When Na2HPO4 (P2_1) is calculated with PET-OMat-S (machine-learned potential), the unit cell volume (16 atoms) is 190.1 Å³.